Computed values

At the vdW-DF-cx level, monoclinic K₄H₃(OH) [No. 8] shows a unit cell volume (Z = 2) of 355.0 Å³ and a volume per atom of 19.72 Å³.